DFT results

compound & space group & case & functional & result \\
\hline
Sc3Sb2S & P-3m1 & - & DFT (r2SCAN) & calculated density 5.01 g cm⁻³; energy relative to competing phases 63 meV per atom; crystal binding energy relative to isolated atoms 4.75 eV atom⁻¹; total DOS at the Fermi energy 0.32 per eV per atom \\
Nb6PdGa & Pm-3 & silicon atom occupying a gallium lattice site (Si_Ga), site fraction 1/4 & BEEF-vdW & near-Fermi-level density of states (DOS, window half-width ≈ 0.4 eV) 1.231 states/eV per atom \\